DFT results

Task: estimate the r2SCAN result for CrB-type YGe (Cmcm).
Answer: average Bader volume of Y 17.0 Å^3 and average Bader volume of Ge 28.5 Å^3